compound	symmetry	case	functional	result
Sr2PdPtIn4	Amm2	-	r2SCAN meta-GGA	number of electrons in occupied 5p states per In atom 2.3; occupied In 5p band center relative to the Fermi level -2.62 eV
Cs2AgNbS4	Fddd	electrons	r2SCAN+SOC	Seebeck coefficient (1e+18 cm⁻³ doping, 300 K) -688 μV K⁻¹; Seebeck coefficient (1e+19 cm⁻³ doping, 300 K) -490 μV K⁻¹; Seebeck coefficient (1e+20 cm⁻³ doping, 300 K) -292 μV K⁻¹; Seebeck coefficient (1e+21 cm⁻³ doping, 300 K) -110 μV K⁻¹
ordered SnS0.25Te0.75	R-3m	-	r2SCAN meta-GGA	lowest optical phonon frequency at Γ (imaginary shown as negative) -68.62 cm-1
HfZrIr2Co2Tl2	P-4m2	-	r2SCAN meta-GGA	N(E) within ~0.2 eV of E_F 0.363 states/eV per atom; DOS spin polarization near E_F 53.58 %; Voigt–Reuss–Hill shear modulus 59.63 GPa; Young's modulus E in the Hill approximation 160.1 GPa; C11 266.9 GPa; C12 94.28 GPa
MgAgSb	Pnma	-	r2SCAN meta-GGA	enthalpy of formation -0.24 eV atom⁻¹
Cd2B2O5	P-1	Si incorporated on the B sublattice, Wyckoff position 2i (0.33, 0.33, 0.66)	DD-RSH-CAM	(−/+) level relative to the valence band maximum 5.60 eV; (−/+) level's depth below the conduction band minimum 0.67 eV
Ba2LaAg3O6	P4/mmm	-	r2SCAN meta-GGA	Fermi-level density of states 0.12 per eV per atom
Y2RhAuAl4	Amm2	-	r2SCAN meta-GGA	number of electrons in occupied 3p states per Al atom 2.3; occupied Al 3p band center relative to the Fermi level -2.92 eV
MgPd4Pt2	C2/m	-	r2SCAN meta-GGA	calculated band gap E_g 0.00 eV
TiNi2Rh	P4/mmm	-	r2SCAN meta-GGA	spontaneous magnetization 0.17 T; spin polarization of the density of states at the Fermi level -58 %
Cd4STe3	R3m	-	DFT (PBEsol)	volume per atom 31.6 Å3/atom
BaLa2S4	Cmcm	-	r2SCAN+rVV10 shifted to the HSE06 gap	calculated absorption edge offset above E_g 0.37 eV; direct absorption onset at α = 10 μm⁻¹ 3.57 eV; direct optical absorption coefficient α at λ = 589 nm 0.00 per μm; limiting efficiency of a 0.5-micrometre-thick solar cell based on the direct absorption spectrum 6.2 %
PtAu7	Fm-3m	-	r2SCAN meta-GGA	net magnetization 0.00 μB per atom
Li2C6H4O8S2·2H2O	P-1	self-localized hole	r2SCAN+rVV10	trapping energy 0.73 eV; hopping barrier 0.31 eV
Y2MgCu2	P4/mbm	-	r2SCAN meta-GGA	enthalpy of formation -0.23 eV atom⁻¹
SrAl2Te4	I422	-	HSE06+D3	calculated band gap E_g 2.07 eV